DFT results

crystal  symmetry  case  functional  remark  result
rhodium diarsenide (RhAs2)  No. 14  (100) slab  r2SCAN  -  surface energy 1.06 J/m²
(010) wolframite indium orthotantalate surface  No. 13  -  r2SCAN  -  surface semilocal electron affinity 2.94 eV; surface semilocal ionisation energy 7.21 eV
modified spinel zinc orthosilicate  -  T/K = 600  r2SCAN  -  lattice thermal conductivity (a) 3.4 W/(m K); lattice thermal conductivity (b) 3.0 W/(m K); lattice thermal conductivity (c) 2.3 W/(m K)
Cs2AgF4  No. 64  -  r2SCAN  -  electron density of states mass 9.7 m_e; effective density of conduction states at 300 K 7.6e+20 per cm³; distance to the next conduction band of its spin 0.00 eV; distance to the conduction bottom of the other spin 3.45 eV; hole mass 1.3 m_e; hole density of states mass 1.8 m_e
BaBeB4O8  P21  -  r2SCAN  -  volume 9.0 Å³ per atom
NaNb4(PO4)6  No. 148  -  r2SCAN  -  energy above hull 13 meV/atom; cohesive energy 5.87 eV/atom; density 3.26 g/cm³
Ag2CuTaTe4  No. 111  T/K = 600  r²SCAN+rVV10  -  lattice thermal conductivity within one 100 nm grain (a) 0.70 W/(m K); lattice thermal conductivity within one 100 nm grain (b) 0.70 W/(m K); lattice thermal conductivity within one 100 nm grain (c) 0.94 W/(m K)
olivine-type Mg2SnS4  -  point defect Al_Sn  r²SCAN with HSE06 band edges  -  emission width at 300 K (electron capture at charge 0) 0.48 eV
Pu(BH4)3  No. 226  -  r2SCAN  -  nearest neighbours (B–H) 1.23 Å; nearest neighbours (Pu–H) 2.37 Å
Al2Ga2SbAs3  Pmm2  -0.75% biaxial strain in the (001) plane  LDA  -  energy relative to the unstrained cell 0.940 meV/atom; mean in-plane stress, positive in tension -0.824 GPa
KMnAlO4  No. 10  -  HSE06  -  computed least direct gap 4.25 eV
BaIrIn4  Pmma  -  r2SCAN  -  density 8.51 g/cm³; energy above competing phases 2 meV/atom; cohesive energy 3.61 eV/atom; states at Fermi level 0.29 per eV per atom
Cs2Au2HfSe4  C222  on the lattice of Cs2Ag2HfSe4  HSE06  -  computed smallest direct gap 2.204 eV
TiPtGa2  No. 123  -  r2SCAN  -  permittivity at 633 nm (ε1) 2.8; permittivity at 633 nm (ε2) 18
C6H8ClN3O5  No. 2  -  r²SCAN+rVV10  -  mean Bader charge (C) 0.14 e; mean Bader charge (H) 0.36 e; mean Bader charge (O) -1.08 e; mean Bader charge (N) -0.52 e; mean Bader charge (Cl) 3.29 e
ScNi6Ge6  No. 71  -  r2SCAN  -  nearest neighbours (Ni–Ge) 2.39 Å; nearest neighbours (Ge–Ge) 2.45 Å; nearest neighbours (Sc–Ge) 2.64 Å
strontium dibromide (SrBr2)  No. 62  (101) slab, terminated by half a plane of Br, with Sr beneath, from the bulk band edges  HSE06  -  surface electron affinity 2.54 eV
K2Cd2PoO6  C2/m  -  HSE06  -  computed band gap 2.46 eV
Pr3Ru2Ge2  No. 57  ruthenium-99 Mössbauer spectra  r2SCAN  -  isomer shift against Ru metal (Ru) -0.23 mm/s; quadrupole coupling (Ru) 1.17 mm/s; field gradient Vzz (Ru) 15.1 ×10²¹ V/m²; field gradient's asymmetry (Ru) 0.44
SrPtRhO6  No. 149  -  r²SCAN+SOC  -  magnetic anisotropy constant 8.74 MJ/m³; magnetic anisotropy energy 6.8 meV per magnetic atom
Sr2EuCu2GaO7  Ima2  -  r2SCAN  -  mean on site force constant (Sr) 111 N/m; mean on site force constant (Eu) 189 N/m; mean on site force constant (Cu) 226 N/m; mean on site force constant (Ga) 355 N/m; mean on site force constant (O) 159 N/m
LiTa3O8  P21/c  at 300 K  r2SCAN  -  frequency below which heat is carried (50%) 46 cm-1; frequency below which heat is carried (90%) 123 cm-1
Y2IrSi3  No. 69  -  r2SCAN  -  permittivity at 633 nm (ε1) 8.0; permittivity at 633 nm (ε2) 17
TaMo2S3Se3  Cm  sheet, 1 layer  HISS  doubtful  work function 5.94 eV